Formula & Space group & Theory & Remark & Result \\
\hline
EuSiSb2 & P3m1 & SCAN & another spin order may be lower & magnetic moment 7.94 μB per formula unit \\
Ta3W2 & I4/mmm & r2SCAN meta-GGA & - & total spin moment 0.00 μB/formula unit \\
LiIn3Bi & R3m & r2SCAN+rVV10 & - & magnetic moment 0.00 μB per formula unit \\
hexagonal LiMg$_{2}$Ni$_{3}$ & P6$_{3}$/mmc & r2SCAN meta-GGA & - & magnetic moment 0.00 μB per formula unit \\
monoclinic ZnSeO$_{3}$·H$_{2}$O & P2$_{1}$/c & r2SCAN+rVV10 & - & total magnetic moment 0.00 μB/formula unit \\
Pt4Ni5 & I4/mmm & BEEF-vdW & - & net moment per formula unit 4.71 μB \\
LuNi2O4 & Fd-3m & r2SCAN meta-GGA & - & magnetic moment 3.00 μB/formula unit \\
rhombohedral Sr₂CdWO₆ & R3̄, no. 148 & r2SCAN meta-GGA & - & magnetic moment per formula unit 0.00 μB \\
trigonal MnFeCo$_{4}$Ni$_{2}$ & P3m1 & GGA-PBEsol & another spin order may be lower & total magnetic moment 8.43 μB/formula unit \\
orthorhombic PbGeS$_{3}$ & Cmce & r2SCAN meta-GGA & - & magnetic moment per formula unit 0.00 μB \\
Fe5B2Si & I4/mcm & AM05 & - & total magnetic moment per formula unit 8.81 μB \\
hexagonal V$_{4}$SiC$_{3}$ & P6$_{3}$/mmc & r2SCAN meta-GGA & - & total magnetic moment 0.00 μB/formula unit \\
pyrite-type manganese ditelluride & - & SCAN & in its own antiferromagnetic order & magnetic moment 0.00 μB per formula unit \\
Mn2NiCuAs2 & P-62m & r2SCAN meta-GGA & - & net moment per formula unit 0.00 μB \\
hexagonal Na$_{3}$CuSn$_{2}$S$_{6}$ & P6$_{3}$ & r2SCAN meta-GGA & - & net magnetic moment per f.u. 0.00 μ_B \\
FeCo4Ge3 & P4/mmm & rev-vdW-DF2 & another spin order may be lower & net moment per formula unit 6.44 μB \\
Cu2Si3O7 & Cmc21 & r2SCAN+U+rVV10 & - & magnetic moment 0.00 μB per formula unit \\
tetragonal CsNaLiCuTe$_{2}$ & P-4m2 & HSE06+D3 & - & magnetic moment 0.00 μB per formula unit \\
rhombohedral Co$_{2}$Sn$_{3}$Te$_{3}$ & R-3 & r2SCAN meta-GGA & - & total spin moment per formula unit 0.00 μB \\
cubic MnPd$_{2}$Ga & Fm-3m & PBEsol+SOC & another spin order may be lower & magnetic moment 4.03 μB per formula unit \\
layered LiVO2 & R-3m & rVV10 & in its own antiferromagnetic order & total magnetic moment per formula unit 0.00 μB \\
TaVSe5 & Pm & GGA-PBE & another spin order may be lower & net moment 0.70 μB/formula unit \\
orthorhombic PbV$_{2}$O$_{5}$ & Pmmn & r2SCAN+rVV10 & - & total magnetization 0.00 μB per formula unit \\
Sm2ZnGe2 & P4/mbm & r2SCAN meta-GGA & 4f moments left out & total magnetic moment per formula unit 0.00 μB \\